Calculated properties

| Compound | Method | Result |
|---|---|---|
| MgI2 on ZrNI | HSE06 with r2SCAN's spin-orbit shift | calculated band gap of ZrNI 1.17 eV; calculated band gap of MgI2 4.25 eV |
| Mo0.5W0.5Se2/WSe2 heterobilayer | HSE06 with r2SCAN's spin-orbit shift | calculated band gap of WSe2 1.720 eV; calculated band gap of Mo0.5W0.5Se2 1.759 eV |
| PdS2/HfSSe heterobilayer | HSE06 with r2SCAN's spin-orbit shift | calculated band gap of HfSSe 1.411 eV; calculated band gap of PdS2 2.214 eV |
| Mo0.25W0.75Te2/MoS2 heterobilayer | HSE06 with r2SCAN's spin-orbit shift | calculated band gap of MoS2 2.07 eV; calculated band gap of Mo0.25W0.75Te2 1.22 eV |
| Bi2Se3/GaS heterobilayer | HSE06 with r2SCAN's spin-orbit shift | calculated band gap of GaS 3.30 eV |